{"compound": "tetragonal CuPdCaGe2", "space_group": "I-4m2", "method": "r2SCAN", "Vzz at the Ca nucleus [×10²¹ V/m²]": -0.11, "EFG asymmetry parameter η at the Ca site": 0.00, "magnitude of the Ca quadrupole coupling constant [MHz]": 0.105, "maximum calcium nuclear quadrupole resonance (NQR) frequency [MHz]": 0.023, "Vzz at the Pd nucleus [×10²¹ V/m²]": 1.62, "EFG asymmetry parameter η at the Pd site": 0.00}
{"compound": "tetragonal SnK2Cl2F4", "space_group": "I4/mmm", "method": "r2SCAN", "Vzz at the Cl nucleus [×10²¹ V/m²]": 14.1, "EFG asymmetry parameter η at the Cl site": 0.00, "magnitude of the Cl quadrupole coupling constant [MHz]": 27.9, "maximum chlorine nuclear quadrupole resonance (NQR) frequency [MHz]": 13.9, "Vzz at the F nucleus [×10²¹ V/m²]": 11.0, "EFG asymmetry parameter η at the F site": 0.08}
{"compound": "orthorhombic Ba3As2O", "space_group": "Pbam", "method": "r2SCAN+rVV10", "Vzz at the O nucleus [×10²¹ V/m²]": -3.47, "EFG asymmetry parameter η at the O site": 0.15, "magnitude of the O quadrupole coupling constant [MHz]": 2.15, "maximum oxygen nuclear quadrupole resonance (NQR) frequency [MHz]": 0.641}
{"compound": "tetragonal GaZr5Sb2", "space_group": "I4/mcm", "method": "r2SCAN", "Vzz at the Ga nucleus [×10²¹ V/m²]": 6.04, "EFG asymmetry parameter η at the Ga site": 0.00, "magnitude of the Ga quadrupole coupling constant [MHz]": 25.0, "maximum gallium nuclear quadrupole resonance (NQR) frequency [MHz]": 12.5, "Vzz at the Sb nucleus [×10²¹ V/m²]": 12.3, "EFG asymmetry parameter η at the Sb site": 0.88}